Calculated properties

According to r2SCAN+rVV10+SOC, the neutral point defect N_{i} in tetragonal Ti2NbZn (I4/mmm, #139) (36-atom cell, chemical potentials of the pure elements) has an energy of formation of -3.02 eV. According to r²SCAN, monoclinic Tm2OS2 (P21/c, #14) has a phonon free energy at 50 K of 43 meV per atom, a phonon free energy at 100 K of 40 meV per atom, a phonon free energy at 200 K of 25 meV per atom, a phonon free energy at 298 K of 0.0 meV per atom, a phonon free energy at 600 K of -117 meV per atom and a phonon free energy at 1000 K of -329 meV per atom. According to r²SCAN, orthorhombic BaSrAuSi3 (Fmmm, #69) has a zz component of the Ba electric-field-gradient tensor in its principal axis system of -4.31 ×10²¹ V/m², a quadrupole asymmetry parameter for barium of 0.51, a magnitude of the Ba quadrupole coupling constant of 24.6 MHz, a highest ν_NQR(Ba) of 12.8 MHz, a zz component of the Sr electric-field-gradient tensor in its principal axis system of -2.45 ×10²¹ V/m² and a quadrupole asymmetry parameter for strontium of 0.18. At the HSE06 level, orthorhombic HfTe (Pnma, #62) shows a computed band gap with SOC of 0.00 eV. According to r²SCAN, monoclinic Nb2NiGe2 (C2/m, #12) has a worst-axis ρ0λ of 44.9 ×10⁻¹⁶ Ω m². According to r²SCAN, monoclinic TaNi2Pt8 (C2/m, #12) has a plasma frequency ωp of 3.03 eV, a square root of the mean-square Fermi velocity of 2.37 ×10⁵ m/s, a ρ·λ of 14.5 ×10⁻¹⁶ Ω m², a ħω_p,min of 2.77 eV, a largest intraband plasma frequency of 3.16 eV and a ρλ along the most favorable axis of 12.7 ×10⁻¹⁶ Ω m². According to r2SCAN+U, orthorhombic ZnVO3 (Cmcm, #63) (at T = 300 K) has a wavenumber below which modes carry 50% of the heat in a polycrystal with 100 nm grains of 72 cm⁻¹ and a wavenumber below which modes carry 90% of the heat in a polycrystal with 100 nm grains of 463 cm⁻¹. According to r2SCAN+rVV10, stannite Cu2ZnSiTe4 (I-42m) (at 600 K) has a lattice thermal conductivity of 4.1 W/(m·K), a κL (isotopically pure) of 4.1 W/(m·K), a κ_lat (grain size 100 nm) of 2.4 W/(m·K), a thermal diffusivity due to phonons of 2.6 mm²/s, a CV/V of 1.56 MJ/(m³ K) and a heat-capacity-weighted anharmonic linewidth (% of frequency) of 3.0. According to r²SCAN, tetragonal MgNiPt6 (P4/mmm, #123) has a magnitude of the Ni quadrupole coupling constant of 35.8 MHz and a highest ν_NQR(Ni) of 18.0 MHz. At the r²SCAN level, tetragonal Th3Ni2B2C3 (I4/mmm, #139) shows an ε2^inter(0.5 eV) of 43, an ε2^inter(0.75 eV) of 16, an ε2^inter(1 eV) of 9.6, an ε2^inter(1.25 eV) of 9.7, an ε2^inter(1.5 eV) of 12 and an ε2^inter(2 eV) of 15. At the r2SCAN+SOC level, rhombohedral Bi2SeS2 (R-3m, #166) (remark: The undoped crystal's own electrons and holes change the coefficient by 10 μV/K or more up to 10¹⁹ per cm³ at 600 K and up to 10²⁰ at 900 K, and the second set's often at heavier doping and lower temperature too. Those values, of which some even have their sign reversed, hang on the gap, and on giving electrons and holes the same relaxation time. r2SCAN usually makes a gap too narrow. HSE06 gives these bands a gap of 0.62 eV) shows an intrinsic Seebeck coefficient along the a axis at 300 K of -429 μV K⁻¹, an intrinsic Seebeck coefficient along the a axis at 600 K of -228 μV K⁻¹, an intrinsic Seebeck coefficient along the a axis at 900 K of -156 μV K⁻¹, an intrinsic Seebeck coefficient along the c axis at 300 K of 204 μV K⁻¹, an intrinsic Seebeck coefficient along the c axis at 600 K of 357 μV K⁻¹ and an intrinsic Seebeck coefficient along the c axis at 900 K of 399 μV K⁻¹. At the r²SCAN level, monoclinic Hf2Mo2C3 (C2/m, #12) shows a magnitude of the Mo quadrupole coupling constant of 5.82 MHz and a highest ν_NQR(Mo) of 1.74 MHz. According to r²SCAN, orthorhombic SrPdCd2 (Cmcm, #63) has a pressure coefficient of the highest-frequency mode of 6.3 cm-1/GPa, a −d ln ω_max/d ln V of 2.10, a minimum mode Grüneisen parameter for frequencies at or above 50 cm-1 of 0.8 and a bulk modulus B of 48 GPa. At the PET-MAD-S 1.6 (machine-learned potential) level, tetragonal Ga2At3 (I41/amd, #141) (+1.5% biaxial strain parallel to (110), zero out-of-plane strain) (remark: without LO-TO splitting) shows a highest optical phonon frequency at Γ of 118 cm⁻¹. According to r²SCAN, the (100) surface plane of monoclinic Cu2ZnSiTe2S2 (C2, #5) (a half layer of Cu termination above Te, from the bulk band edges) has a surface ionization energy of 4.59 eV. According to r2SCAN+rVV10, amorphous Al44Ti33Si17La6 oxide (remark: a learned potential made the glass; this method failed its lab check; its conductivities tend to be low) has a thermal conductivity (Allen-Feldman, 100 K) of 0.466 W/(m·K), a thermal conductivity (Allen-Feldman, 150 K) of 0.697 W/(m·K), a thermal conductivity (Allen-Feldman, 200 K) of 0.870 W/(m·K), a thermal conductivity (Allen-Feldman, 250 K) of 0.996 W/(m·K), a thermal conductivity (Allen-Feldman, 400 K) of 1.21 W/(m·K) and a thermal conductivity (Allen-Feldman, 500 K) of 1.28 W/(m·K). According to r²SCAN, tetragonal Hf3Cu4Si6 (I4/mmm, #139) has a first-neighbor distance r(Si–Si) of 2.29 angstrom, a minimum Cu–Si interatomic distance of 2.31 angstrom and a minimum Hf–Si interatomic distance of 2.72 angstrom. According to r2SCAN+rVV10, against HSE06's band edges, the point defect H_{i} in tetragonal MgBeTe2 (I-42d, #122) has a deepest defect energy level (above the VBM or below the CBM, whichever is closer) of 0.98 eV, a position of the defect's donor level below E_CBM of 1.88 eV, an acceptor CTL w.r.t. VBM of 0.98 eV and a H⁺ interstitial formation energy at the valence band edge of 1.00 eV. According to PBEsol, trigonal Nb3VP4 (P3m1, #156) has a min. optical phonon freq. at Γ (imag. as negative) of 122.8 cm⁻¹. According to r²SCAN, orthorhombic LiSr4Ag3 (Pmm2, #25) has a V/N of 32.9 A^3/atom. At the r2SCAN+rVV10 level, monoclinic BaPt2Sb2 (C2/m, #12) shows a mean Bader charge on barium atoms of 1.33 e, a mean Bader charge on platinum atoms of -0.92 e and a mean Bader charge on antimony atoms of 0.25 e. According to HSE06, hexagonal Cd3Y3AgCuZn (P-6, #174) has a computed VBM–CBM gap of 0.00 eV. According to LDA, tetragonal Nb8Ga (I4/mmm, #139) has a density of electronic states g(E) within roughly 0.2 eV on either side of the Fermi level of 1.017 states/eV per atom. At the r²SCAN level, tetragonal Re7Ni9 (I4/mmm, #139) shows a V/N of 12.3 A^3/atom. At the HSE06+SOC level, GeAs2Se4 (R-3m) shows an undoped electrical conductivity over relaxation time at 600 K of 0.0074 ×10¹⁸ per Ω m s and an undoped electrical conductivity over relaxation time at 900 K of 0.17 ×10¹⁸ per Ω m s. According to rVV10, Zr3Te2 (I4/mmm) (remark: without LO-TO splitting) has a highest optical phonon frequency at Γ of 210 cm⁻¹. According to r²SCAN, orthorhombic K2HgSn (Cmcm, #63) has an E_hull of 0.0 meV per atom, a crystal binding energy relative to isolated atoms of 1.69 eV per atom, a crystal density of 4.39 g cm⁻³ and a formation enthalpy with spin-orbit coupling of -0.350 eV per atom. At the r²SCAN level, orthorhombic Sc3RhPt2 (Cmmm, #65) shows a wavelength of the reflectance dip of 460 nm and a dip reflectance of 23 %. According to r²SCAN, Ba2HfO2S2 (I4/mmm) has a minimum Hf–O interatomic distance of 2.16 angstrom, a minimum Hf–S interatomic distance of 2.57 angstrom and a minimum Ba–O interatomic distance of 3.00 angstrom. According to r2SCAN+rVV10, triclinic C28H38Br2Cu2N2P2PtS2 (P-1, #2) has a stiffness coefficient c24 of -2.6 GPa, a stiffness coefficient c25 of -2.9 GPa, a stiffness coefficient c26 of 4.6 GPa, a stiffness coefficient c34 of -0.1 GPa, a stiffness coefficient c35 of -0.6 GPa and a stiffness coefficient c36 of 1.5 GPa. According to r2SCAN+U shifted to the HSE06 gap, monoclinic ScV2O6 (Cm, #8) has a zero-frequency electronic refractive index of 2.11, a high-frequency dielectric constant ε∞ of 4.46, a refractive index n (λ = 589 nm) of 2.30, a long-wavelength birefringence of 0.062, a birefringence (λ = 589 nm) of 0.118 and a direct optical absorption onset E_onset at 1 μm⁻¹ of 2.05 eV. At the r2SCAN+rVV10 level, tetragonal CsEu2Cl5 (I4/mcm, #140) shows a mean Bader charge on cesium atoms of 0.87 e, a mean Bader charge on europium atoms of 1.57 e and a mean Bader charge on chlorine atoms of -0.80 e.